Computed values

| crystal | space group | case | method | computed E<sub>gap</sub> [eV] |
|---|---|---|---|---|
| CuCl<sub>3</sub> (copper chloride) | C2/m | -3.6% [001] uniaxial strain | optB88-vdW | 0.31 |
| Sr<sub>2</sub>Ag<sub>3</sub>Zn<sub>5</sub> intermetallic | Ibam | - | r2SCAN | 0.00 |